Calculated properties

Compound	Space group	Method	Site-averaged Mn spin moment ms in atom-centred spheres [μB]
CaMnRuO6	P312	r²SCAN	2.40